Formula	Space group	System	Functional	Remark	Interstitial helium binding energy [eV]	ΔV_rel(He_i) [Å3]
Zr8C4O	P-4m2	interstitial He	r²SCAN	in a cell of 13 atoms	-2.35	4.8